r2SCAN meta-GGA gives Ba8Rh3RuO16 (I4/mmm) a ΘCW of 103 K.
r²SCAN+rVV10 predicts that KAlSiTeSe₃ (No. 1) has a shear modulus μ of 12 GPa and an E of 29 GPa.
r2SCAN meta-GGA gives B₆As₅N (No. 157) a cell volume per atom of 12.2 Å3/atom.
r²SCAN+rVV10 gives Cs2HfCl6 (Fm-3m) a cell volume per atom of 30.3 Å3/atom.